Computed values

| Crystal | Space group | Case | Functional | Volume [Å3/atom] |
|---|---|---|---|---|
| Cd3HgS3Te | Cm | - | Stillinger-Weber (force field) | 26.9 |
| NaLiS | P4/nmm | - | r²SCAN+rVV10 | 17.2 |
| Mg2Pd2Al | Immm | - | DFT (r2SCAN) | 17.3 |
| TiMo4Al | C2/m | -1.5% uniaxial strain along [001] | DFT (r2SCAN) | 15.5 |